Simulation summary

| Formula | Symmetry | Case | Functional | Remark | Result |
|---|---|---|---|---|---|
| LiTlNbF6 | P-31c | - | r²SCAN | - | μ_0M 0.077 T |
| NdBi2O4Br | P4/mmm | Nd vacancy, at the defect's most favorable μ limit | r²SCAN with HSE06 band edges | further charges may be stable | E_form at the VBM (q = -3) 8.46 eV |
| ScFe2Ga2C (scandium iron gallium carbide) | P4/mmm | - | r²SCAN | - | color coordinate L* 71; redness (a*) 3; b* value -2; CIELAB chroma C* 3 |
| In2Ti2Mo2N3 | R-3m | - | r²SCAN | - | enthalpy of formation -0.89 eV per atom |
| monolayer MoSi2N4 on Cd(10-10) | - | - | r²SCAN+rVV10 with HSE06 band edges | this method failed a lab check: a barrier's change between two contacts, against spectra | n-SBH 0.336 eV; p-SBH 2.041 eV |
| Cu6As4S9 | P1 | Fe on As's site, site 1a at 0.87 0.29 0.37 | r²SCAN with HSE06 band edges | further charges may be stable | ZPL position for hole capture by a center of charge -2 0.82 eV; reorganisation energy λ for hole capture by a centre of charge -2 0.19 eV; mean phonon energy ħω for hole capture at q = -2 18 meV; Huang–Rhys factor S (lower bound, hole capture, q = -2) 10.9; classical barrier for nonradiative hole capture in charge state -2 0.51 eV; PL peak position for radiative hole capture by the -2 charge state 0.63 eV |
| Ba3Sr5Mo8O24 (barium strontium molybdenum oxide) | P222 | - | r²SCAN+U shifted to the HSE06 gap | - | static refractive index n(0) 2.72; high-frequency dielectric constant 7.38; long-wavelength birefringence 0.823; birefringence at a wavelength of 589 nm 1.353; energy at which direct absorption first reaches 1 per micrometre 1.59 eV; computed excess of the optical onset over the energy gap 0.54 eV |
| scheelite CaWO4 | - | F-on-O substitution | r²SCAN with HSE06 band edges | further charges may be stable | photoluminescence linewidth at 300 K for recombination of a valence-band hole with the defect in charge state 0 0.68 eV |
| phi-AgIn2 | I4/mcm | under uniaxial strain of +1.5% in the [110] direction | r²SCAN | doubtful: the k-mesh, or the interpolation on it, may be too coarse | ΔE vs. the undeformed cell 0.096 meV per atom; applied uniaxial stress (σ > 0 for tension) 0.220 GPa |
| YAgP2S6 | P-31c | - | HSE | - | high-frequency dielectric constant 5.22; refractive index 2.28; optical anisotropy Δn 0.363; sub-bandgap reflectance 0.153; electronic polarizability 31.3 Å³ per formula unit |
| NbMoMn3P5 (niobium molybdenum manganese phosphide) | Pmn2_1 | - | r²SCAN+rVV10 | the magnetic order is undecided | site magnetic moment (max.) 2.79 Bohr magnetons; μ_0M 0.23 T; abs(P(E_F)) 1 %; energy gain of the FM state over the most stable alternative spin configuration -1 meV per magnetic atom |
| Na3PrTm2S6 (sodium praseodymium thulium sulfide) | C2/m | - | r²SCAN | 4f levels left out | hull distance 9 meV per atom; theoretical density 4.47 g cm⁻³ |
| rock-salt SrTe | Fm-3m | Li on Sr's site | r²SCAN+rVV10 with HSE06 band edges | further charges may be stable | E(0/-1) - E_VBM 0.31 eV; E_CBM - E(0/-1) 2.14 eV |
| Mg-Zr-Ir-Pt compound MgZrIrPt | I-4m2 | - | r²SCAN | - | EFG V_zz (Mg) -0.14 ×10²¹ V/m²; quadrupole asymmetry parameter for magnesium 0.00; size of the Mg NMR quadrupolar coupling C_Q 0.664 MHz; maximum magnesium nuclear quadrupole resonance (NQR) frequency 0.199 MHz; EFG V_zz (Zr) -2.00 ×10²¹ V/m²; quadrupole asymmetry parameter for zirconium 0.00 |
| Y-Zr-Pd-Al compound YZrPd4Al2 | P-6m2 | - | r²SCAN | - | plasma energy ħω_p 4.46 eV; r.m.s. Fermi speed 4.79 ×10⁵ m/s; ρ_0λ product 12.6 ×10⁻¹⁶ Ω m²; lowest plasma frequency ω_p 3.24 eV; Drude plasma energy (maximum over directions) 4.96 eV; ρ × λ (best axis) 10.8 ×10⁻¹⁶ Ω m² |
| HRhS2 | Pmn2_1 | - | PET-OMAD-S+D3(BJ) (machine-learned potential) | - | bulk modulus 55 GPa |